Simulation summary

Calculations on CaMg10Ag2 [Fmmm] with r²SCAN yield a B0 of 43 GPa.
Calculations on Sr3PdSn3Ge2 [P-62m] with r²SCAN yield a B0 of 53 GPa.
With r²SCAN, we obtain for LaIr2Al3 [Cmcm] a B0 of 130 GPa.
Calculations on Zr2TaC2 [C2/c] with r²SCAN yield a B0 of 190 GPa.
With r²SCAN, we obtain for TbRhSb [Pnma] a B0 of 121 GPa.
Calculations on SrTiF6 (strontium fluorotitanate) [Fm-3m] with GGA-PBEsol yield a B0 of 54 GPa.
With r²SCAN, we obtain for Mg2Cr3VS8 [R-3m] a B0 of 88 GPa.
With DFT-LDA, we obtain for Ba3MgO [Pm-3m] a B0 of 37 GPa.
Calculations on NbV3O10 [Pm] with PET-OMAD-S+D3(BJ) (machine-learned potential) yield a B0 of 103 GPa.
With GGA-PBEsol, we obtain for TiMoSb [I4mm] a B0 of 168 GPa.
With r²SCAN, we obtain for YAuS2 [Pnma] a B0 of 54 GPa.
Calculations on SbInTe2 [R-3m] with PET-OMAD-S (machine-learned potential) yield a B0 of 34 GPa.
With r²SCAN, we obtain for ordered YSb0.2P0.8 [R-3m] a B0 of 84 GPa.
Calculations on FrKN4 [I41/amd] with r²SCAN yield a B0 of 20 GPa.
With r²SCAN, we obtain for LiCu4 [I4/m] a B0 of 116 GPa.
Calculations on TiMoGa2Ge2 [F222] with r²SCAN yield a B0 of 143 GPa.